First-principles data

Q: What does DFT-r2SCAN give for Sc7Ir2Se2 in Imm2?
A: The elastic constant (C11) is 146 GPa, the elastic constant (C12) is 79.1 GPa, the elastic constant (C13) is 69.9 GPa, the elastic constant (C22) is 149 GPa, the elastic constant (C23) is 65.5 GPa and the elastic constant (C33) is 121 GPa.

Q: What does DFT-r2SCAN give for BiMgIrO6 in P-31c?
A: The elastic constant (C11) is 260 GPa, the elastic constant (C12) is 110 GPa, the elastic constant (C13) is 71.5 GPa, the elastic constant (C33) is 129 GPa, the elastic constant (C44) is 60.2 GPa and the elastic constant (C15) is -15.0 GPa.

Q: What does r2SCAN+rVV10 give for C7H11NO4S in P-1?
A: The elastic constant (C11) is 19.8 GPa, the elastic constant (C12) is 12.9 GPa, the elastic constant (C13) is 5.9 GPa, the elastic constant (C22) is 30.0 GPa, the elastic constant (C23) is 9.7 GPa and the elastic constant (C33) is 39.9 GPa.

Task: estimate the DFT-r2SCAN result for B4TeO8 in C2/c.
Answer: elastic constant (C44) 99.2 GPa, elastic constant (C55) 135 GPa, elastic constant (C66) 92.0 GPa, elastic constant (C15) 14.5 GPa, elastic constant (C25) 3.9 GPa and elastic constant (C35) 38.1 GPa

Task: estimate the DFT-r2SCAN result for VMnPd6 in P4/mmm.
Answer: elastic constant (C11) 217 GPa, elastic constant (C12) 146 GPa, elastic constant (C13) 146 GPa, elastic constant (C33) 215 GPa, elastic constant (C44) 101 GPa and elastic constant (C66) 104 GPa

Q: What does DFT-r2SCAN give for LaNiPdGa2 in P4/nmm (remark: elastically unstable)?
A: The elastic constant (C11) is 140 GPa, the elastic constant (C12) is 62.3 GPa, the elastic constant (C13) is 105 GPa, the elastic constant (C33) is 126 GPa, the elastic constant (C44) is 43.4 GPa and the elastic constant (C66) is -7.5 GPa.

Q: What does DFT-r2SCAN give for LiZnAsO4 in R3?
A: The elastic constant (C11) is 114 GPa, the elastic constant (C12) is 68.2 GPa, the elastic constant (C13) is 47.7 GPa, the elastic constant (C33) is 154 GPa, the elastic constant (C44) is 23.6 GPa and the elastic constant (C14) is 1.0 GPa.

Task: estimate the r2SCAN+rVV10 result for La8GaSb5 in I-4.
Answer: elastic constant (C16) 0.6 GPa

Task: estimate the DFT-r2SCAN result for Sc3Ru3Ge2P in P-62m.
Answer: elastic constant (C11) 302 GPa, elastic constant (C12) 102 GPa, elastic constant (C13) 107 GPa, elastic constant (C33) 249 GPa and elastic constant (C44) 115 GPa

Q: What does r2SCAN+rVV10 and r2SCAN give for Cu3NbTe3S in R3m?
A: The elastic constant (C11) is 85.6 GPa, the elastic constant (C12) is 27.9 GPa, the elastic constant (C13) is 20.8 GPa, the elastic constant (C33) is 62.7 GPa, the elastic constant (C44) is 24.9 GPa and the elastic constant (C14) is 2.1 GPa.

Q: What does r2SCAN+U give for Fe2TiV3(PO4)6 in P1?
A: The elastic constant (C44) is 61.3 GPa, the elastic constant (C55) is 54.8 GPa, the elastic constant (C66) is 50.5 GPa, the elastic constant (C14) is 4.1 GPa, the elastic constant (C15) is -11.1 GPa and the elastic constant (C16) is 11.7 GPa.

Q: What does DFT-r2SCAN give for Sc6P5 in C2/m?
A: The elastic constant (C44) is 70.5 GPa, the elastic constant (C55) is 71.2 GPa, the elastic constant (C66) is 59.0 GPa, the elastic constant (C15) is -15.4 GPa, the elastic constant (C25) is 15.4 GPa and the elastic constant (C35) is 0.0 GPa.

Q: What does DFT-r2SCAN give for CrZrSe3 in R-3?
A: The elastic constant (C15) is 4.1 GPa.

Task: estimate the r2SCAN+U result for BaMn2Fe4O11 in Cc.
Answer: elastic constant (C46) -1.9 GPa

Q: What does DFT-r2SCAN give for PtZnSb in F-43m?
A: The elastic constant (C11) is 149 GPa, the elastic constant (C12) is 109 GPa and the elastic constant (C44) is 28.5 GPa.

Task: estimate the r2SCAN+rVV10 result for Ta2PtSe4S2 in C2/m.
Answer: elastic constant (C46) -2.7 GPa